First-principles data

When TlZrPS5 (P-1) is calculated with r²SCAN+rVV10, the hole effective mass along a direction 21° from [11̄1̄] is 0.94 mₑ, the hole effective mass along a direction 15° from [111] is 2.7 mₑ and the hole effective mass along a direction 13° from [011̄] is 6.3 mₑ.